Calculated properties

DFT (PBEsol) predicts that AsIn2N (P-4m2) has a lattice constant a of 3.905 Å, a lattice constant c of 5.546 Å, a density of 6.255 g/cm³ and a mean distance to the nearest neighbour of 2.325 Å.